Compound	Symmetry	Theory	Heat of formation [eV atom⁻¹]
ordered Na₀.₅Li₀.₅PO₃	C2/c	r²SCAN	-2.4